SrPd2Zn5 (space group Immm) by r²SCAN -> interband imaginary permittivity ε″ at 3 eV 4.4, interband imaginary permittivity ε″ at 5 eV 4.0
ScRhSi (space group Pnma) by r²SCAN -> interband imaginary permittivity ε″ at 0.5 eV 29, interband imaginary permittivity ε″ at 0.75 eV 39, interband imaginary permittivity ε″ at 1 eV 26, interband imaginary permittivity ε″ at 1.25 eV 26, interband imaginary permittivity ε″ at 1.5 eV 18, interband imaginary permittivity ε″ at 2 eV 17